DFT results

[r2SCAN] monoclinic rubidium tantalum vanadium oxide (Rb₆Ta₅V₅O₂₈) [Cm]: magnetic moment = 0.00 μB/formula unit